Simulation summary

- tetragonal zinc nickel oxide ZnNi2O4 (I41/amd, No. 141): r²SCAN+U bulk over shear modulus 2.63, longitudinal sound speed 6.80 km/s, transverse sound speed 3.42 km/s, mean sound speed 3.83 km/s, Debye temperature 532 K, minimum lattice thermal conductivity 1.6 W/(m K)
- monoclinic PdH2S4O14(101) surface (P21/c, No. 14), terminated by O (out of SO3) over H, SO (out of SO3), half a plane of O, half a plane of O, O, half a plane of O, 2 O (out of SO3), S, H, Pd, S, SO2 (out of SO3) and 2 O: r²SCAN+rVV10 filled surface states above valence top 0.12 eV, empty surface states below conduction bottom 0.28 eV, tensile surface stress averaged over directions 0.1 N/m
- AgMnP2O7 (P21/c): r²SCAN+U other spins edge below the valence band top 0.32 eV, other spins edge above the conduction band bottom 2.24 eV
- tetragonal lanthanum nickel zinc carbide La2NiZnC (P4/mmm, No. 123): DFT (LDA) density of states within about 0.2 eV of the Fermi level 0.815 states/eV per atom
- trigonal strontium magnesium copper arsenide Sr3Mg2Cu2As4 (P-3m1, No. 164): BEEF-vdW theoretical smallest direct gap 0.359 eV
- orthorhombic calcium magnesium fluoride CaMgF4 (Cmc21, No. 36): r²SCAN shifted to the HSE06 gap onset of direct absorption at 1 per μm 9.15 eV, theoretical onset above band gap 0.08 eV, onset of direct absorption at 10 per μm 9.75 eV, direct absorption at 589 nm 0.00 per μm, efficiency of an ideal solar cell 0.5 μm thick by direct absorption 0.0 %
- monoclinic yttrium nickel germanide Y2NiGe (P21/m, No. 11): DFT-r2SCAN electrons per atom (filled shells, Y 4d) 2.0, band centre from the Fermi level (filled shells, Y 4d) -2.00 eV, electrons per atom (filled shells, Ni 3d) 8.9, band centre from the Fermi level (filled shells, Ni 3d) -1.81 eV, electrons per atom (filled shells, Ge 4s) 1.4, band centre from the Fermi level (filled shells, Ge 4s) -8.69 eV
- K4H4TeSSe2 (Cm): DFT-r2SCAN theoretical band gap 3.31 eV
- I4/mmm ZrH2(112) on I4/mmm BaO2(001): r²SCAN+rVV10 shortest distance across 1.80 Å, interface dipole -1.40 eV
- Ca2AgZn (P21/m): DFT-r2SCAN energy of formation -0.27 eV per atom
- tetragonal calcium iridium germanide CaIr2Ge2 (I4/mmm, No. 139): DFT-r2SCAN resistivity times mean free path along worst axis 22.9 ×10⁻¹⁶ Ω m²
- monoclinic intermetallic Hf2Cu7 (C2/m, No. 12): DFT-r2SCAN unscreened plasma energy of free electrons 3.73 eV, least unscreened plasma energy over polarisations 3.20 eV, lowest plasmon 14.83 eV, plasmonic quality −ε1/ε2 at 633 nm 0.36, sunlight absorbed by an opaque piece 37 %, daylight through a 10 nm film 26 %
- tetragonal CaZr(PO4)2 (I-4m2, No. 119): r²SCAN+U, scaled to measurement energy of Mn²⁺'s emission from r2SCAN+U 2.42 eV
- tetragonal intermetallic V2Ru3 (I4/mmm, No. 139): DFT-r2SCAN unscreened plasma energy of free electrons 3.49 eV, least unscreened plasma energy over polarisations 2.27 eV, lowest plasmon 10.63 eV, sunlight absorbed by an opaque piece 33 %, daylight through a 10 nm film 7 %, width of hyperbolic range 0.00 eV
- W2RuPt (P4/mmm): DFT-PBEsol lowest optical phonon at the zone centre (negative if imaginary) 120.7 cm⁻¹, resistivity from phonons at 300 K (in the basal plane) 11.11 μΩ cm, resistivity from phonons at 300 K (along c) 12.00 μΩ cm, electron-phonon coupling constant λ 0.429, electrons' mean free path at 300 K 9.232 nm
- trigonal MgHg5SeTe5 (P3m1, No. 156): DFT-PBEsol volume 33.2 Å³ per atom
- tetragonal lanthanum iridium aluminum boride LaIr2Al2B (P4/mmm, No. 123): MACE-MPA-0 (machine-learned potential) lowest optical phonon at the zone centre (negative if imaginary) 18.63 cm⁻¹
- monoclinic Bi3SbS3Te3 (Pm, No. 6): TASK mean electron mass 0.25 electron masses
- orthorhombic intermetallic Li2Ga (Cmcm, No. 63): DFT-PBEsol density of states within about 0.2 eV of the Fermi level 0.237 states/eV per atom
- rhombohedral intermetallic V5W2 (R-3m, No. 166): OFR2 theoretical band gap 0.00 eV
- orthorhombic barium calcium zinc phosphide BaCaZnP2 (Cmc21, No. 36), at 300 K: r²SCAN+rVV10 cubic forces at classical thermal displacements percent of harmonic 18, four phonon percent of heat carrying phonons scattering 5, tunnelling percent of conductivity 4
- HfPdPtCu (I-4m2): DFT-r2SCAN field gradient's asymmetry (Hf) 0.00, field gradient Vzz (Pd) 4.58 ×10²¹ V/m², field gradient's asymmetry (Pd) 0.00
- monoclinic Li2Cr(CO3)(PO4) (P21, No. 4): r²SCAN+U (remark: without scattering by spins) lattice thermal conductivity along a at 300 K by the Boltzmann equation in r2SCAN+U 2.80 W/(m K), lattice thermal conductivity along b at 300 K by the Boltzmann equation in r2SCAN+U 3.13 W/(m K), lattice thermal conductivity along c at 300 K by the Boltzmann equation in r2SCAN+U 2.36 W/(m K), lattice thermal conductivity in its best direction at 300 K by the Boltzmann equation in r2SCAN+U 3.13 W/(m K), mean lattice thermal conductivity with one isotope of each element at 300 K by the Boltzmann equation in r2SCAN+U 2.77 W/(m K)
- monoclinic lanthanum platinum germanide La6Pt3Ge (P21/m, No. 11): DFT-r2SCAN states at Fermi level with spin-orbit coupling 0.94 per eV per atom